LiTlZn2S4 (I-42m); r2SCAN+rVV10; total spin moment 0.00 μB/formula unit
Na2AgSn2 (I41/amd); r2SCAN+rVV10; total spin moment 0.00 μB/formula unit
Co5Ru (Amm2); r2SCAN; total spin moment 9.41 μB/formula unit
Mn8SeTe7 (P3m1); r2SCAN+rVV10 (remark: not the ground state); total spin moment 40.0 μB/formula unit